Compound & Symmetry & Functional & Volume of the unit cell [Å³] & Number of atoms in the cell \\
\hline
Cu2SnSiF12 & P-1, No. 2 & r2SCAN & 189.9 & 16 \\